Computed values

Mg3Rh2PdSn3 (P-62m, hexagonal) by r²SCAN → dip position in the reflection spectrum 460 nm, reflectance at the dip 41 %
Ca3Cu4Si2 (C2/m, monoclinic) by r²SCAN → dip position in the reflection spectrum 690 nm, reflectance at the dip 51 %